Simulation summary

We ran r2SCAN on orthorhombic O6SiZn3 (C2221, No. 20) and found that its modulus of rigidity is 32 GPa and its Young's modulus (Y) is 89 GPa.